DFT results

Na2MoF6 (P-31m), neutral Mo-on-Na antisite, 27-atom cell, from the pure elements
functional: r2SCAN+D3(BJ)-ATM
remark: doubtful: it includes the strain energy of another functional's geometry
energy of formation: 3.38 eV

rhombohedral Ac1 Na1 Te2 (R-3m)
functional: r2SCAN+rVV10
principal EFG component Vzz at the Te site: -0.69 ×10²¹ V/m²
ηQ(Te): 0.00

tetragonal MgF2, +3% biaxial strain in the (110) plane, other dimensions held
functional: G0W0+BSE
Eb (lowest direct exciton): 1.661 eV
energy of the first bright exciton: 9.611 eV
refractive index at 589 nm including excitonic effects: 1.379
experiment: unstrained MgF2 (P42/mnm): refractive index 1.38 (approximate)

monoclinic CuC4N2H4Cl2 (C2/m), at 300 K
functional: r2SCAN+rVV10
cubic-to-harmonic force ratio in percent at classical thermal displacements: 12